Simulation summary

Calculations on orthorhombic HfTi2O (hafnium titanium oxide) (space group Cmmm, #65) with DFT (LDA) yield a unit cell volume (Z = 2) of 109.8 Å³.